Computed values

| crystal | symmetry | method | result |
|---|---|---|---|
| Li3AgCl4 | I-42m | HSE06 | volume of the conventional unit cell 354.7 Å³; number of atoms in the cell 16; volume per atom 22.17 Å³ |
| Mg3ZnO4 | Pmmm | r2SCAN | conventional cell volume (8 atoms) 75.20 Å³ |